Calculated properties

HSE predicts that MgFePt2 (P4/mmm) has a unit cell volume (4 atoms) of 59.95 Å³.
rVV10 predicts that LaHgO6I (#149) has a unit cell volume (9 atoms) of 139.2 Å³.
GGA-PBE predicts that Nb2CoCuSn2 (#156) has a unit cell volume (6 atoms) of 104.8 Å³.
r²SCAN gives RaRuO4 (#141) a unit cell volume (24 atoms) of 430.1 Å³.
vdW-DF3-opt2 predicts that HfZr2CoNi2Al3 (#38) has a unit cell volume of 279.5 Å³ and a number of formula units Z of 2.
WC gives Ga2Se2Te (#71) a unit cell volume of 237.7 Å³, a number of formula units Z of 2 and a volume per atom of 23.77 Å³.
GFN1-xTB (tight binding) predicts that GeSi4 (#166) has a unit cell volume (hexagonal axes, 30 atoms) of 671.7 Å³.
r2SCAN+rVV10 predicts that K4Ba2As2O (#139) has a unit cell volume (Z = 2) of 524.7 Å³.
r²SCAN predicts that ScInN2 (P4/mmm) has a unit cell volume of 48.48 Å³, a number of formula units Z of 1 and a volume per atom of 12.12 Å³.
RPBE gives B2 ruthenium aluminide (#221) a unit cell volume (2 atoms) of 27.58 Å³.
GGA-PBEsol predicts that Zn2SiGeSb4 (I-4) has a unit cell volume of 440.8 Å³ and a number of formula units Z of 2.
LDA gives TaGe2 (tantalum digermanide) (#70) a unit cell volume of 373.6 Å³ and a number of atoms in the cell of 24.
SevenNet-0 (machine-learned potential) gives CsBaAs (#189) a unit cell volume of 374.2 Å³, a number of formula units Z of 3 and a volume per atom of 41.58 Å³.
vdW-DF-cx predicts that BaSnS2 (#14) has a unit cell volume (Z = 4) of 448.8 Å³.
r²SCAN gives SrLaSc3RuSn2 (#62) a unit cell volume of 867.5 Å³, a number of formula units Z of 4 and a volume per atom of 27.11 Å³.
r2SCAN+rVV10 predicts that RhSbTe4 (#10) has a unit cell volume (Z = 1) of 163.6 Å³.
revPBE gives CdZnSeS (#160) a unit cell volume (hexagonal axes) of 310.3 Å³ and a number of atoms in the cell of 12.
r2SCAN+rVV10 predicts that La3CuSe6 (#11) has a unit cell volume of 1032 Å³ and a number of formula units Z of 4.
GGA-PBEsol gives D0c Pt3Al a unit cell volume (16 atoms) of 232.7 Å³.
r²SCAN predicts that KTl3(CO3)4 (R32) has a unit cell volume (hexagonal axes, Z = 3) of 835.2 Å³ and a volume per atom of 13.92 Å³.
r²SCAN gives Tc3N2 (#166) a unit cell volume (hexagonal axes, 15 atoms) of 157.5 Å³ and a volume per atom of 10.50 Å³.
PET-OMat-S (machine-learned potential) predicts that spinel MnIn2O4 has a unit cell volume of 772.5 Å³ and a number of atoms in the cell of 56.
r²SCAN gives CdMnAl4Se8 (P-4) a unit cell volume of 358.5 Å³ and a number of formula units Z of 1.
rVV10 gives PuS (plutonium monosulfide) (#225) a unit cell volume (8 atoms) of 183.6 Å³ and a volume per atom of 22.95 Å³.
GGA-PBEsol predicts that FeCo2NiB2 (#8) has a unit cell volume of 101.8 Å³, a number of formula units Z of 2 and a volume per atom of 8.484 Å³.
r²SCAN predicts that BaYbIn2Pb2 (#187) has a unit cell volume of 196.6 Å³ and a number of atoms in the cell of 6.
LDA gives Cu2Ga2STe3 (C2) a unit cell volume (16 atoms) of 384.6 Å³ and a volume per atom of 24.04 Å³.
r2SCAN+rVV10 predicts that RbBaAsSe4 (#11) has a unit cell volume (14 atoms) of 454.0 Å³.
GGA-PBEsol gives UAgAl (#194) a unit cell volume of 113.1 Å³, a number of formula units Z of 2 and a volume per atom of 18.85 Å³.
r2SCAN+rVV10 predicts that antiperovskite Ni3ZnC has a unit cell volume of 51.55 Å³, a number of formula units Z of 1 and a volume per atom of 10.31 Å³.
MACE-MPA-0 (machine-learned potential) gives CsGeSb (#156) a unit cell volume (Z = 1) of 107.8 Å³.
vdW-DF-C09 gives CrSSe (#10) (remark: doubtful) a unit cell volume (Z = 2) of 102.0 Å³.